| Crystal | Space group | Method | Result |
|---|---|---|---|
| Ba3Cu2Zn | P4/mmm | DFT (r2SCAN) | unscreened plasma energy of free electrons 3.97 eV; lowest plasmon 8.28 eV; sunlight absorbed by an opaque piece 44 %; daylight through a 10 nm film 42 %; width of hyperbolic range 0.00 eV; mean interband ε2 from 800 to 2500 nm 12 |
| cubic MgRhIrGa | No. 216 | DFT (r2SCAN) | unscreened plasma energy of free electrons 6.53 eV; lowest plasmon 19.59 eV; plasmonic quality −ε1/ε2 at 633 nm 0.08; sunlight absorbed by an opaque piece 40 %; daylight through a 10 nm film 29 %; mean interband ε2 from 800 to 2500 nm 13 |